{"formula": "Ca4Ti3SnSi4O20", "sg": "P-1, no. 2", "xc": "r2SCAN", "energy separation between the two highest valence bands [eV]": 0.00}
{"formula": "ordered AlSb0.25As0.75", "sg": "P-43m, no. 215", "case": "600 K", "xc": "r2SCAN+rVV10", "cutoff frequency for 50% of the phonon heat transport [cm-1]": 62, "cutoff frequency for 90% of the phonon heat transport [cm-1]": 115}
{"formula": "Ru2Pt3Ag", "sg": "P4/mmm, no. 123", "xc": "r2SCAN", "lowest zone-center optical phonon frequency (negative if imaginary) [cm-1]": 61.42}
{"formula": "ordered Zr0.25Ti0.75N", "sg": "Pm-3m, no. 221", "case": "600 K", "xc": "r2SCAN", "cutoff frequency for 50% of the phonon heat transport [cm-1]": 132, "cutoff frequency for 90% of the phonon heat transport [cm-1]": 210}